DFT results

DFT-r2SCAN gives tetragonal GaIn₁₀Mg₄ (space group I4/m, No. 87) a closest In–Ga contact distance of 2.86 Å, a closest Mg–In contact distance of 2.95 Å and a closest In–In contact distance of 3.10 Å.
DFT-r2SCAN gives monoclinic Au₃PdSr₃ (space group C2/m, No. 12) a closest Pd–Au contact distance of 2.70 Å, a closest Au–Au contact distance of 2.74 Å, a closest Sr–Pd contact distance of 3.13 Å and a closest Sr–Au contact distance of 3.21 Å.
DFT-r2SCAN gives tetragonal ZnCaSr₂ (space group P4mm, No. 99) a closest Ca–Zn contact distance of 3.21 Å and a closest Sr–Zn contact distance of 3.40 Å.
DFT-r2SCAN gives Ti8ZnBi2 (space group C2/m) a closest Ti–Ti contact distance of 2.71 Å, a closest Ti–Zn contact distance of 2.80 Å and a closest Ti–Bi contact distance of 2.89 Å.